1. CsKSn₂As₂ (space group P3m1): DFT-PBEsol hole effective mass mh* harmonically averaged over directions 0.265 mₑ, Voigt–Reuss–Hill shear modulus 16.22 GPa, polycrystalline Young's modulus (Hill) 40.56 GPa, elastic stiffness coefficient c11 51.18 GPa, elastic stiffness coefficient c12 18.05 GPa